Simulation summary

At the r²SCAN+rVV10 level, the barium lanthanum selenide BaLa4Se6 (space group Cmcm, #63) shows an energy above hull of 36 meV/atom, a cohesive energy of 5.52 eV/atom, a states at Fermi level of 0.34 per eV per atom, an unenhanced Sommerfeld coefficient of 8.8 mJ/(mol K²) and a density of 5.74 g/cm³. According to r²SCAN+rVV10, Ba3Ce2ThBi6 (space group C2/m) has an energy above hull of 58 meV/atom, a cohesive energy of 4.12 eV/atom, a states at Fermi level of 0.29 per eV per atom, an unenhanced Sommerfeld coefficient of 8.3 mJ/(mol K²), a density of 7.73 g/cm³ and a formation energy with spin-orbit coupling of -1.064 eV/atom. According to r2SCAN, Sc4As3S (space group Cmmm, #65) has an energy above hull of 3 meV/atom, a cohesive energy of 5.21 eV/atom, a states at Fermi level of 0.23 per eV per atom, an unenhanced Sommerfeld coefficient of 4.40 mJ/(mol K²) and a density of 4.57 g/cm³. According to r2SCAN, Ca2CuAl4Ge2 (space group I4/mmm) has an energy above hull of 29 meV/atom, a cohesive energy of 3.79 eV/atom, a states at Fermi level of 0.31 per eV per atom, an unenhanced Sommerfeld coefficient of 6.48 mJ/(mol K²) and a density of 3.77 g/cm³.